| formula | symmetry | functional | result |
|---|---|---|---|
| ordered Sc0.375Al0.625N | Cm, No. 8 | PET-OMat-S (machine-learned potential) | unit-cell volume 383.7 Å³; number of atoms in the cell 32 |
| LiRhSn4 | I4/mcm | r2SCAN meta-GGA | unit cell volume (24 atoms) 502.6 Å³ |
| B2 CuPd | Pm-3m, No. 221 | r2SCAN meta-GGA | unit cell volume 26.46 Å³; number of formula units Z 1 |
| BeHgGe2P4 | Ama2 | r2SCAN meta-GGA | volume of the conventional unit cell 634.5 Å³; number of formula units Z 4; volume per atom 19.83 Å³ |